DFT results

Compound; Space group; Case; Method; γ_surf [J/m^2]
HfK₂O₃ (311); Cmcm, orthorhombic; -; r²SCAN; 0.62
AlCu₂Ni (100); I-4m2, tetragonal; 5.4 Å film; r²SCAN; 1.93